Computed values

r2SCAN gives LiBa4CuO4(CO3)2 (I-42m) a slope of E_g versus pressure of 19.1 meV/GPa, a theoretical derivative of the band gap with respect to ln V of -1.47 eV, a theoretical direct band gap deformation potential ∂E_g,dir/∂ln V of -1.60 eV and a hydrostatic bulk modulus of 76.8 GPa.
HSE06 gives Zr2Ta2O9 (P2/m) (temperature: 300, grain: 20) a highest principal lattice thermal conductivity at 300 K from the Peierls–Boltzmann equation with the HSE06 hybrid functional of 12.80 W/m-K, an isotropic average of κ_l at 300 K in the absence of isotopic disorder (HSE06 Boltzmann transport calculation) of 8.95 W/m-K, a 4ph share of the total scattering rate of heat-carrying phonons at 300 K (HSE06 phonon BTE) of 11.0 %, a thermal-conductivity-weighted median phonon mean free path at 300 K from HSE06 BTE calculations of 17.3 nm, a lattice thermal conductivity along the a axis at 300 K from the Boltzmann transport equation with HSE06 of 12.80 W/m-K and a κ_lat along the b axis at 300 K from the phonon Boltzmann equation in HSE06 of 10.76 W/m-K.